Compound	Space group	Method	Result
Ag2CuSnTe4	Ama2	PET-OMat-S (machine-learned potential)	cell volume V 1013 Å³; number of formula units Z 4
diamond-cubic Ge	Fd-3m	LDA	cell volume V (8 atoms) 174.8 Å³
BaAu$_{11}$Sn	C2/m, monoclinic	r²SCAN	cell volume V 527.0 Å³; number of formula units Z 2
Sr$_2$NbSnO$_6$	P4/mmm, tetragonal	PBEsol	cell volume V 133.8 Å³; number of formula units Z 1; volume per atom 13.38 Å³
Ti$_{16}$Sn$_3$TeO$_{40}$	P1, triclinic	r²SCANh	cell volume V 646.8 Å³; number of atoms in the cell 60
AuAsSe	Cm, monoclinic	r²SCAN	cell volume V 130.5 Å³; number of formula units Z 2
CaAg$_2$In	P6$_3$/mmc, hexagonal	SevenNet-l3i5 (machine-learned potential)	cell volume V 189.6 Å³; number of formula units Z 2
PbHg$_2$ZnS$_4$	I$\bar{4}$2m, tetragonal	r²SCAN	cell volume V (Z = 2) 416.8 Å³